Simulation summary

According to r2SCAN meta-GGA, orthorhombic TiWCo$_5$CuAl$_4$ in Pmmm, no. 47 (remark: another spin order may be lower) has a magnetic moment per formula unit of 2.62 μB.